Computed values

formula	space group	functional	remark	piezoelectric strain coefficient (d15) [pC/N]	piezoelectric strain coefficient (d24) [pC/N]	piezoelectric strain coefficient (d31) [pC/N]	piezoelectric strain coefficient (d32) [pC/N]	piezoelectric strain coefficient (d33) [pC/N]
HgZn3Te4	Pmn21	r2SCAN+rVV10 and r2SCAN	signs depend on the cell's orientation	-2.3	-2.2	-0.5	-0.4	-0.1